DFT-HSE06 predicts that NaSrAs (P-62m) has a calculated minimum direct energy gap of 1.55 eV.
HSEsol gives CdZnSiTe$_4$ (I-4) a calculated minimum direct energy gap of 2.45 eV and a D$_{calc}$ of 5.39 g/cm³.
r²SCANh gives MgZnBe2Se4 (I-42m) a calculated minimum direct energy gap of 3.79 eV, a D$_{calc}$ of 4.25 g/cm³ and a decomposition energy (negative if stable) of 58 meV/atom.
DFT-HSE06 gives HSBr (P2$_1$) a calculated minimum direct energy gap of 2.72 eV.